Computed values

[r2SCAN with HSE06 band edges] GeSi3O8 (space group P3221), N on O's site, site 6c at 0.06 0.85 0.56 (remark: further charges may be stable): charge-state transition level (-/0) referenced to the VBM = 3.62 eV, charge-state transition level (-/0) under the CBM = 3.35 eV
[r2SCAN with HSE06 band edges] Be5Au/6H-SiC(000-1) (remark: this method failed its lab check): ΦBn = 1.60 eV, ΦBp = 1.31 eV
[r2SCAN shifted to the HSE06 gap] LaNb7O12 (space group P21/c, No. 14): index of refraction along b at a wavelength of 589 nm = 3.30, refractive index at 589 nm at 24° to the c axis = 3.43, principal refractive index at 589 nm (38° from a) = 3.77
[r2SCAN with HSE06 band edges] BiGa2S4 (space group P4/nnc, No. 126), F at the S position (F_S) (remark: further charges may be stable): charge-state transition level (-/+) referenced to the VBM = 2.13 eV, charge-state transition level (-/+) under the CBM = 1.17 eV
[r2SCAN with HSE06 band edges] Bi2ScGaO6 (space group P21/c, No. 14), O monovacancy (V_O), 4e site (0.15, 0.19, 0.45) (remark: further charges may be stable): zero-phonon line energy E_ZPL for capture of a hole by the defect with charge 0 = 2.41 eV, Franck–Condon relaxation energy on hole trapping by the 0 charge state = 1.02 eV, average phonon energy ⟨ħω⟩ for hole trapping at a defect of charge 0 = 35 meV, crossing-point barrier for nonradiative multiphonon hole capture by the center in charge state 0 = 0.48 eV, PL peak position for radiative hole capture by the 0 charge state = 1.39 eV, emission linewidth at room temperature for hole capture by the 0 charge state = 0.58 eV
[DFT-PBEsol] Co7Al (space group Fm-3m, No. 225), uniaxial strain ε = +0.75% along [001]: lowest q = 0 optical phonon frequency ν_opt (minus sign if imaginary) = 94.56 cm-1
[r2SCAN+rVV10] K3LiPa3S8 (space group R-3m, No. 166): enthalpy of formation = -1.75 eV/atom
[DFT-PBEsol] Sn5C3 (space group R3m, No. 160): bulk modulus B0 = 64 GPa